compound	space group	functional	result
CaAg2Sn	P4/mmm	PET-OMat-S (machine-learned potential)	unit cell volume (Z = 1) 91.35 Å³
MgZn5O6	P3m1	MACE-MPA-0 (machine-learned potential)	unit cell volume 148.5 Å³; number of atoms in the cell 12